Simulation summary

| compound | space group | theory | result |
|---|---|---|---|
| Mg5Ag | P-62m | r2SCAN | electric field gradient Vzz at Ag -0.62 ×10²¹ V/m²; ηQ(Ag) 0.00 |
| Cs2PoF6 | P-3m1 | r2SCAN | electric field gradient Vzz at Cs -2.88 ×10²¹ V/m²; ηQ(Cs) 0.00; abs(CQ) for Cs 0.239 MHz; highest Cs NQR frequency 0.051 MHz; electric field gradient Vzz at Po 6.99 ×10²¹ V/m²; ηQ(Po) 0.00 |
| Nb2SeS3 | R-3m | r2SCAN+rVV10 | electric field gradient Vzz at Se -3.44 ×10²¹ V/m²; ηQ(Se) 0.00; electric field gradient Vzz at S -1.64 ×10²¹ V/m²; ηQ(S) 0.48; abs(CQ) for S 2.76 MHz; highest S NQR frequency 1.43 MHz |
| LaScAu4Zn2 | R-3m | r2SCAN | electric field gradient Vzz at La -4.36 ×10²¹ V/m²; ηQ(La) 0.00; abs(CQ) for La 21.7 MHz; highest La NQR frequency 4.65 MHz; electric field gradient Vzz at Sc 0.07 ×10²¹ V/m²; ηQ(Sc) 0.00 |
| C2H6Cd3I6N2O2 | Pnnm | r2SCAN+rVV10 | electric field gradient Vzz at C 4.17 ×10²¹ V/m²; ηQ(C) 0.53; electric field gradient Vzz at O -11.0 ×10²¹ V/m²; ηQ(O) 0.84; abs(CQ) for O 6.80 MHz; highest O NQR frequency 1.85 MHz |
| BaCa6Mg6 | Immm | r2SCAN | electric field gradient Vzz at Ba 1.42 ×10²¹ V/m²; ηQ(Ba) 0.26; abs(CQ) for Ba 8.09 MHz; highest Ba NQR frequency 4.09 MHz |
| AcNiReO6 | P312 | r2SCAN+U | electric field gradient Vzz at Re 0.50 ×10²¹ V/m²; ηQ(Re) 0.00; abs(CQ) for Re 23.5 MHz; highest Re NQR frequency 7.05 MHz; electric field gradient Vzz at O 2.11 ×10²¹ V/m²; ηQ(O) 0.25 |
| Hf2Rh2Au | P4/mbm | r2SCAN | electric field gradient Vzz at Hf 15.1 ×10²¹ V/m²; ηQ(Hf) 0.38; abs(CQ) for Hf 1227 MHz; highest Hf NQR frequency 259 MHz; electric field gradient Vzz at Rh 8.93 ×10²¹ V/m²; ηQ(Rh) 0.39 |
| Rb2UCl6 | P21/c | r2SCAN+U | electric field gradient Vzz at Rb 0.83 ×10²¹ V/m²; ηQ(Rb) 0.67; abs(CQ) for Rb 2.66 MHz; highest Rb NQR frequency 1.43 MHz |
| Mg4In3Bi4 | Immm | r2SCAN+rVV10 | electric field gradient Vzz at Mg -0.43 ×10²¹ V/m²; ηQ(Mg) 0.29; abs(CQ) for Mg 2.09 MHz; highest Mg NQR frequency 0.616 MHz |
| MoCuP2 | P63/mmc | r2SCAN | electric field gradient Vzz at Mo -0.32 ×10²¹ V/m²; ηQ(Mo) 0.00; abs(CQ) for Mo 0.173 MHz; highest Mo NQR frequency 0.052 MHz; electric field gradient Vzz at Cu -2.38 ×10²¹ V/m²; ηQ(Cu) 0.00 |
| Rb2LiRhH6 | P-3m1 | r2SCAN | electric field gradient Vzz at Rb 5.18 ×10²¹ V/m²; ηQ(Rb) 0.00; abs(CQ) for Rb 16.7 MHz; highest Rb NQR frequency 8.36 MHz; electric field gradient Vzz at Li -0.31 ×10²¹ V/m²; ηQ(Li) 0.00 |